{"formula": "K₃OI", "sg": "Pm3̄m", "xc": "r2SCAN meta-GGA", "cell volume V [Å³]": 148.6, "number of formula units Z": 1}
{"formula": "Sc₂HfO₅", "sg": "P1̄", "xc": "r2SCAN meta-GGA", "cell volume V [Å³]": 370.9, "number of formula units Z": 4}
{"formula": "Mg₂YAs₂", "sg": "P3̄m1", "xc": "DFT (PBEsol)", "cell volume V [Å³]": 109.1, "number of formula units Z": 1, "volume per atom [Å³]": 21.82}
{"formula": "InAlGaSb₃", "sg": "Cm", "xc": "DFT-LDA", "cell volume V (24 atoms) [Å³]": 717.0}
{"formula": "CsIBr2", "sg": "R-3m", "xc": "HSEsol", "cell volume V (hexagonal axes, Z = 3) [Å³]": 463.2}
{"formula": "CuMnCrS₄", "sg": "Imma", "xc": "r2SCAN meta-GGA", "cell volume V [Å³]": 476.6, "number of atoms in the cell": 28, "volume per atom [Å³]": 17.02}
{"formula": "ScCuZnP2", "sg": "P3m1", "xc": "r2SCAN meta-GGA", "cell volume V (5 atoms) [Å³]": 81.20}
{"formula": "C14 TaCo2", "sg": "P63/mmc", "xc": "DFT (PBEsol)", "cell volume V [Å³]": 147.2, "number of atoms in the cell": 12, "volume per atom [Å³]": 12.27}
{"formula": "LiAgF₂", "sg": "P4/mmm", "xc": "DFT (PBE)", "cell volume V (Z = 1) [Å³]": 55.04}
{"formula": "Hf₃ZrO₈", "sg": "P4̄m2", "xc": "PET-MAD-S 1.6 (machine-learned potential)", "cell volume V [Å³]": 133.9, "number of formula units Z": 1}
{"formula": "ordered K₀.₅Li₀.₅Ta₀.₅Nb₀.₅O₃", "sg": "R3", "xc": "DFT (PBEsol)", "cell volume V (hexagonal axes) [Å³]": 393.0, "number of atoms in the cell": 30}
{"formula": "ZrCo₄Ge₆", "sg": "I4̄2m", "xc": "r2SCAN meta-GGA", "cell volume V [Å³]": 323.0, "number of atoms in the cell": 22}
{"formula": "In₂GaSb₃", "sg": "I4̄m2", "xc": "r2SCAN meta-GGA", "cell volume V [Å³]": 396.5, "number of formula units Z": 2}
{"formula": "yttrium trifluoride (YF₃)", "sg": "Fm3̄m", "xc": "DFT (PBE)", "cell volume V [Å³]": 173.3, "number of atoms in the cell": 16}
{"formula": "Li₃Cr₂PuSe₆", "sg": "C2/m", "xc": "r2SCAN meta-GGA", "cell volume V [Å³]": 487.2, "number of atoms in the cell": 24, "volume per atom [Å³]": 20.30}
{"formula": "LiPtGa₂", "sg": "Fm3̄m", "xc": "DFT (PBEsol)", "cell volume V [Å³]": 227.6, "number of formula units Z": 4, "volume per atom [Å³]": 14.22}
{"formula": "AgCl", "sg": "F-43m", "xc": "RPBE", "cell volume V (8 atoms) [Å³]": 239.9}
{"formula": "Cd₃ZnS₄", "sg": "P4̄3m", "xc": "r2SCAN meta-GGA", "cell volume V [Å³]": 190.4, "number of formula units Z": 1}
{"formula": "ordered Hf₀.₅Zr₀.₅Cr₂", "sg": "F4̄3m", "xc": "DFT (PBEsol)", "cell volume V (24 atoms) [Å³]": 347.2}
{"formula": "AgSbP₁₄", "sg": "Pnma", "xc": "r2SCAN meta-GGA", "cell volume V [Å³]": 1429, "number of formula units Z": 4}
{"formula": "KLiS", "sg": "P4/nmm", "xc": "r2SCAN meta-GGA", "cell volume V (6 atoms) [Å³]": 129.1}
{"formula": "chalcopyrite CuBS₂", "xc": "r2SCAN meta-GGA", "cell volume V [Å³]": 224.9, "number of formula units Z": 4, "volume per atom [Å³]": 14.06}
{"formula": "ordered Mg₀.₅Hg₀.₅Se", "sg": "R3m", "xc": "DFT-LDA", "cell volume V (hexagonal axes) [Å³]": 317.0, "number of atoms in the cell": 12, "volume per atom [Å³]": 26.42}
{"formula": "CsZnGaF₆", "sg": "Imma", "xc": "r2SCAN meta-GGA", "cell volume V (36 atoms) [Å³]": 549.4}
{"formula": "K3Tl3MnO8", "sg": "R-3m", "xc": "r2SCAN meta-GGA", "cell volume V (hexagonal axes) [Å³]": 705.6, "number of atoms in the cell": 45}
{"formula": "silicon(IV) selenide (SiSe₂)", "sg": "C222", "xc": "PET-OMat-S+D3(BJ) (machine-learned potential)", "cell volume V (6 atoms) [Å³]": 144.9}
{"formula": "Sn₃SiO₈", "sg": "C2/m", "xc": "DFT (PBEsol)", "cell volume V [Å³]": 264.0, "number of formula units Z": 2}
{"formula": "Pt₄Pd₆LiAg", "sg": "I4/mmm", "xc": "DFT (PBEsol)", "cell volume V [Å³]": 352.7, "number of atoms in the cell": 24}
{"formula": "Bi₂HgSe₂Cl₄", "sg": "P2₁/c", "xc": "r2SCAN meta-GGA", "cell volume V (Z = 2) [Å³]": 491.2}
{"formula": "Re2CrMoO12", "sg": "I4/mmm", "xc": "r2SCAN meta-GGA", "cell volume V [Å³]": 411.3, "number of formula units Z": 2, "volume per atom [Å³]": 12.85}
{"formula": "TiZrIn", "sg": "I4mm", "xc": "N12", "cell volume V [Å³]": 121.5, "number of atoms in the cell": 6, "volume per atom [Å³]": 20.24}
{"formula": "TaPt", "sg": "P4/mmm", "xc": "DFT-LDA", "cell volume V [Å³]": 31.08, "number of formula units Z": 1}